At the r²SCAN, harmonic, at constant volume level, TiRu6Ga5 (Cmmm) shows an isochoric heat capacity at 298 K from r2SCAN harmonic lattice dynamics of 280 J/(mol K).

According to r²SCAN, harmonic, at constant volume, Ca2RuH6 (Fm-3m) has an isochoric heat capacity at 298 K from r2SCAN harmonic lattice dynamics of 108.0 J/(mol K).

At the r²SCAN, harmonic, at constant volume level, monoclinic Zn4MgO5 (C2/m, #12) (element: O) shows an isochoric heat capacity at 298 K from r2SCAN harmonic lattice dynamics of 207 J/(mol K).

According to r²SCAN, harmonic, at constant volume, trigonal NbAl3Ca3Si2O14 (P321, #150) has an isochoric heat capacity at 298 K from r2SCAN harmonic lattice dynamics of 393 J/(mol K).

At the r²SCAN, harmonic, at constant volume level, Na6Ho8O12(O2)3 (P21/c) shows an isochoric heat capacity at 298 K from r2SCAN harmonic lattice dynamics of 659 J/(mol K).

At the r²SCAN, harmonic, at constant volume level, triclinic Mo4TiMgCs2O16 (P-1, #2) shows an isochoric heat capacity at 298 K from r2SCAN harmonic lattice dynamics of 454 J/(mol K).

At the r²SCAN, harmonic, at constant volume level, monoclinic AlZn2O2N (Cc, #9) shows an isochoric heat capacity at 298 K from r2SCAN harmonic lattice dynamics of 109.2 J/(mol K).

At the harmonic phonons (r²SCAN, with PBEsol+U's Born charges) level, trigonal VSc2ON2 (P-3m1, #164) shows an isochoric heat capacity at 298 K from r2SCAN harmonic lattice dynamics of 111.6 J/(mol K).

According to r²SCAN+rVV10, harmonic, at constant volume, monoclinic In2K2Te3 (C2/m, #12) has an isochoric heat capacity at 298 K from r2SCAN harmonic lattice dynamics of 170.8 J/(mol K).

At the r²SCAN, harmonic, at constant volume level, hexagonal RhScP (P-62m, #189) shows an isochoric heat capacity at 298 K from r2SCAN harmonic lattice dynamics of 67.5 J/(mol K).

At the r²SCAN, harmonic, at constant volume level, orthorhombic Y8Si11 (Imm2, #44) shows an isochoric heat capacity at 298 K from r2SCAN harmonic lattice dynamics of 428 J/(mol K).

At the r²SCAN, harmonic, at constant volume level, tetragonal Mn4CoN5 (I4/m, #87) shows an isochoric heat capacity at 298 K from r2SCAN harmonic lattice dynamics of 201 J/(mol K).

At the r²SCAN+rVV10, harmonic, at constant volume level, tetragonal GaCsTe2 (I4/mcm, #140) shows an isochoric heat capacity at 298 K from r2SCAN harmonic lattice dynamics of 97.2 J/(mol K).

At the r²SCAN, harmonic, at constant volume level, cubic BeRu2W (Fm-3m, #225) (element: Be) shows an isochoric heat capacity at 298 K from r2SCAN harmonic lattice dynamics of 88.8 J/(mol K).

According to r²SCAN, harmonic, at constant volume, monoclinic Zn2MgSe3 (Cc, #9) has an isochoric heat capacity at 298 K from r2SCAN harmonic lattice dynamics of 140.4 J/(mol K).

At the r²SCAN+rVV10, harmonic, at constant volume level, AlGe2Bi (I-42d) shows an isochoric heat capacity at 298 K from r2SCAN harmonic lattice dynamics of 92.4 J/(mol K).

According to r²SCAN, harmonic, at constant volume, LiLu2AgMg8S12 (C2) (element: Ag) has an isochoric heat capacity at 298 K from r2SCAN harmonic lattice dynamics of 545 J/(mol K).

At the r²SCAN, harmonic, at constant volume level, Tl3In3Se2S4 (C2/m) shows an isochoric heat capacity at 298 K from r2SCAN harmonic lattice dynamics of 287 J/(mol K).

According to r²SCAN, harmonic, at constant volume, GaAlTe3 (Cc) has an isochoric heat capacity at 298 K from r2SCAN harmonic lattice dynamics of 118.0 J/(mol K).

At the r²SCAN, harmonic, at constant volume level, monoclinic Sn2MgO5 (C2/c, #15) shows an isochoric heat capacity at 298 K from r2SCAN harmonic lattice dynamics of 148.8 J/(mol K).

According to r²SCAN, harmonic, at constant volume, LaNb2Al4 (I4/mmm) has an isochoric heat capacity at 298 K from r2SCAN harmonic lattice dynamics of 159.6 J/(mol K).

According to r²SCAN+rVV10, harmonic, at constant volume, RbSF5 (Pnma) has an isochoric heat capacity at 298 K from r2SCAN harmonic lattice dynamics of 142.8 J/(mol K).

At the r²SCAN, harmonic, at constant volume level, orthorhombic InPd2Ba (Pmmn, #59) shows an isochoric heat capacity at 298 K from r2SCAN harmonic lattice dynamics of 97.2 J/(mol K).

At the r²SCAN, harmonic, at constant volume level, monoclinic V3TlO8 (P2_1/m, #11) shows an isochoric heat capacity at 298 K from r2SCAN harmonic lattice dynamics of 220 J/(mol K).

According to r²SCAN, harmonic, at constant volume, cubic Mg2BiO4 (Fd-3m, #227) has an isochoric heat capacity at 298 K from r2SCAN harmonic lattice dynamics of 139.3 J/(mol K).

At the r²SCAN, harmonic, at constant volume level, hexagonal Ga2Yb (P6_3/mmc, #194) shows an isochoric heat capacity at 298 K from r2SCAN harmonic lattice dynamics of 72.3 J/(mol K).

At the r²SCAN, harmonic, at constant volume level, trigonal Be10O7N2 (P3m1, #156) shows an isochoric heat capacity at 298 K from r2SCAN harmonic lattice dynamics of 239 J/(mol K).

According to r²SCAN, harmonic, at constant volume, YAlB4 (Cmmm) has an isochoric heat capacity at 298 K from r2SCAN harmonic lattice dynamics of 96.0 J/(mol K).

According to r²SCAN, harmonic, at constant volume, orthorhombic Pd16Li21H21 (Pmmm, #47) has an isochoric heat capacity at 298 K from r2SCAN harmonic lattice dynamics of 969 J/(mol K).

According to r²SCAN, harmonic, at constant volume, orthorhombic Pd3Ti2 (Cmcm, #63) has an isochoric heat capacity at 298 K from r2SCAN harmonic lattice dynamics of 118.5 J/(mol K).

According to r²SCAN, harmonic, at constant volume, Au (I-43d) has an isochoric heat capacity at 298 K from r2SCAN harmonic lattice dynamics of 24.6 J/(mol K). As measured, Au (Fm-3m) has a heat capacity of 25.6 J/(mol K) (300 K).

At the r²SCAN+rVV10, harmonic, at constant volume level, tetragonal AlInAg2Se4 (I-4, #82) shows an isochoric heat capacity at 298 K from r2SCAN harmonic lattice dynamics of 188.0 J/(mol K).